Computed values

crystal; space group; method; result
Hf₂Se₃; Cc, monoclinic; r²SCAN; "energy above the ground-state hull 18 meV/atom; crystal binding energy relative to isolated atoms 5.51 eV per atom; electronic density of states at the Fermi level N(EF) 0.44 per eV per atom; bare electronic specific heat coefficient γ 5.15 mJ/(mol K²); ρ 8.73 g/cm³; formation energy with SOC -1.443 eV per atom"
Sr₂Au₄In₂Ga; I4/mmm, tetragonal; r²SCAN; "energy above the ground-state hull 127 meV/atom; crystal binding energy relative to isolated atoms 3.31 eV per atom; electronic density of states at the Fermi level N(EF) 0.35 per eV per atom; bare electronic specific heat coefficient γ 7.29 mJ/(mol K²); ρ 9.64 g/cm³; formation energy with SOC -0.535 eV per atom"
Ag4Au7Zn; P-1; r²SCAN; "energy above the ground-state hull 66 meV/atom; crystal binding energy relative to isolated atoms 3.11 eV per atom; electronic density of states at the Fermi level N(EF) 0.27 per eV per atom; bare electronic specific heat coefficient γ 7.6 mJ/(mol K²); ρ 14.54 g/cm³; formation energy with SOC -0.035 eV per atom"
Ba₂InGa₄Ge₃; P4̄m2, tetragonal; r²SCAN; "energy above the ground-state hull 83 meV/atom; crystal binding energy relative to isolated atoms 3.36 eV per atom; electronic density of states at the Fermi level N(EF) 0.25 per eV per atom; bare electronic specific heat coefficient γ 5.9 mJ/(mol K²); ρ 6.16 g/cm³"